Simulation summary

ScGd (Pm-3m)
functional: r2SCAN
remark: not the ground state
cell volume: 57.35 Å³
number of formula units Z: 1
volume per atom: 28.68 Å³

Zr4CN3 (Cmmm)
functional: PBE
cell volume (Z = 2): 200.0 Å³
volume per atom: 12.50 Å³

ZnPt2In (Pmm2)
functional: PBEsol
cell volume (4 atoms): 63.18 Å³

TiV2Ru (F-43m)
functional: vdW-DF-C09
cell volume (Z = 4): 217.3 Å³
volume per atom: 13.58 Å³

SrCa2Al (P4mm)
functional: r2SCAN
cell volume: 147.6 Å³
number of formula units Z: 1

Mn2Ni4AlGe (R-3m)
functional: r2SCAN
cell volume (hexagonal axes, Z = 3): 287.5 Å³

AuNiO2 (R-3m)
functional: r2SCAN
cell volume (hexagonal axes): 136.9 Å³
number of formula units Z: 3

TiMoRu2 (Cmcm)
functional: PET-OMat-S (machine-learned potential)
cell volume (16 atoms): 236.5 Å³

Cu3SiTe (I4/mmm)
functional: r2SCAN+rVV10
cell volume: 334.0 Å³
number of atoms in the cell: 20

ErOF (Cmme)
functional: PBEsol
cell volume: 135.2 Å³
number of atoms in the cell: 12

Ba5Pt3Sb (P3m1)
functional: r2SCAN+rVV10
cell volume: 321.3 Å³
number of formula units Z: 1
volume per atom: 35.70 Å³

MgIrSn (P4/nmm)
functional: PBEsol
cell volume (6 atoms): 115.5 Å³

K2NiF4-type Ca2SiO4
functional: LAK
cell volume: 150.2 Å³
number of atoms in the cell: 14

post-perovskite NaZnF3 (Cmcm)
functional: r2SCAN
cell volume: 225.4 Å³
number of formula units Z: 4

CaMn2F6 (I4/mmm)
functional: r2SCAN+U
cell volume: 218.7 Å³
number of formula units Z: 2

V5Ga (Cmmm)
functional: HSE06
cell volume (Z = 2): 159.5 Å³